DFT (PBE) predicts that monoclinic NaCuF4 (P21/c) has a mass density of 3.20 g/cm^3, an energy relative to competing phases of -48 meV per atom and a cohesive energy Ec of 3.43 eV/atom.
DFT (PBE) gives rhombohedral Ti2NbB6 (R-3m) (remark: doubtful: it includes the strain energy of another functional's geometry) a mixing enthalpy with respect to P6/mmm TiB2 and P6/mmm NbB2 of -16.65 meV per atom.
DFT (r2SCAN) gives the (001) surface of LaYO3 (C2/m) (17.2 Å film) a CBM depth below vacuum of 1.19 eV.
DFT (r2SCAN) gives orthorhombic ThBC (Cmcm) (no spin) a calculated electronic band gap of 0.00 eV.